First-principles data

With r2SCAN+U, we obtain for EuNiAtO6 in P312 a formation enthalpy of -1.4 eV per atom.
With DFT-PBEsol, we obtain for the Co-Cu-Ni compound CoCu3Ni4 in P4/mmm a formation enthalpy of 0.0 eV per atom.